{"formula": "Cs2NaInBi2", "sg": "Ibam", "xc": "r2SCAN shifted to the HSE06 gap + SOC", "long-wavelength limit of the optical refractive index n_∞": 3.37, "electronic part of the relative permittivity (ε_el)": 11.4, "index of refraction n for 589 nm light": 3.14, "birefringence in the long-wavelength limit": 0.559, "Δn at 589 nm": 0.402, "direct absorption onset at α = 1 μm⁻¹ [eV]": 0.56}
{"formula": "Cs2TiI4F2", "sg": "C2/m", "xc": "r2SCAN+rVV10 shifted to the HSE06 gap", "long-wavelength limit of the optical refractive index n_∞": 2.05, "electronic part of the relative permittivity (ε_el)": 4.20, "index of refraction n for 589 nm light": 2.49, "birefringence in the long-wavelength limit": 0.372, "Δn at 589 nm": 1.113, "direct absorption onset at α = 1 μm⁻¹ [eV]": 2.08}
{"formula": "CsReBr4", "sg": "Pbca", "xc": "r2SCAN+rVV10 shifted to the HSE06 gap", "long-wavelength limit of the optical refractive index n_∞": 2.05, "electronic part of the relative permittivity (ε_el)": 4.21, "index of refraction n for 589 nm light": 2.18, "birefringence in the long-wavelength limit": 0.011, "Δn at 589 nm": 0.013, "direct absorption onset at α = 1 μm⁻¹ [eV]": 2.55}
{"formula": "Cd(CH4N2S)2(SCN)2", "sg": "P-1", "xc": "r2SCAN+rVV10 shifted to the HSE06 gap", "long-wavelength limit of the optical refractive index n_∞": 1.90, "electronic part of the relative permittivity (ε_el)": 3.62, "index of refraction n for 589 nm light": 1.96, "birefringence in the long-wavelength limit": 0.467, "Δn at 589 nm": 0.516, "ν_d": 24}